DFT results

Task: estimate the DFT-r2SCAN result for monoclinic Au1 Hf1 Na1 O3 (P2<sub>1</sub>/m, monoclinic).
Answer: density 8.52 g/cm3, decomposition energy (negative if stable) 82 meV atom⁻¹ and energy of cohesion 5.57 eV per atom

Q: What does r2SCAN+rVV10 give for In<sub>20.2</sub>Ge<sub>9.4</sub>Sn<sub>5.6</sub>Zn<sub>2.2</sub>O<sub>62.5</sub> glass (remark: a learned potential made the glass)?
A: The density is 6.143 g/cm3, the Young's modulus E is 99.381 GPa, the mean coordination of the cations is 5.324, the average bond length is 2.053 angstrom and the formation energy per atom is -1.767 eV per atom.

Q: What does DFT-r2SCAN give for rock-salt GaAs (Fm-3m)?
A: The density is 6.349 g/cm3, the mean nearest-neighbour distance is 2.664 angstrom, the lattice constant a is 5.329 angstrom and the average distance from the As site to its 6 nearest neighbors is 2.664 angstrom.
When GaAs (F-43m) is measured, the density is 5.32 g/cm³ (semi-insulating).

Task: estimate the DFT-r2SCAN result for monoclinic Ba2 Si1 Te4 (P2<sub>1</sub>/m, monoclinic).
Answer: density 5.05 g/cm3, decomposition energy (negative if stable) -4 meV atom⁻¹ and energy of cohesion 3.83 eV per atom
In experiments on it, the density is 5.2 g/cm³ (monoclinic, calculated from lattice parameters, X-ray).